crystal & theory & work of separation [J/m²] & shortest distance across [Å] & contact potential [eV] \\
\hline
C2/m TaSb₂(20-1)/Pnma Co₂Si(001) junction & r²SCAN+rVV10 & 2.50 & 2.42 & 0.11 \\